DFT results

La3Mg3Pd2Au (P-62m) by r2SCAN → permittivity at 633 nm (ε1) -10, permittivity at 633 nm (ε2) 15
orthorhombic FeRu5V6 (Immm, No. 71) by r2SCAN → states at the Fermi level per eV per atom of its element (V 3d) 1.35, states at the Fermi level per eV per atom of its element (Fe 3d) 0.40, states at the Fermi level per eV per atom of its element (Ru 4d) 0.50
hexagonal IrNpSn (P-62m, No. 189) by HSE06 → density of states within about 0.2 eV of the Fermi level 0.277 states/eV per atom, spin polarisation near the Fermi level 49.42 %, largest spin moment on one atom 3.121 μB
monoclinic Fe3MnNiPd (Pm, No. 6), Co substituting for Pd, 1 in 6 by r2SCAN → lattice constant a 4.586 Å, lattice constant b 2.635 Å, lattice constant c 6.313 Å, mean distance from the doped site to its 12 nearest neighbours 2.591 Å, change in volume per atom -1.066 %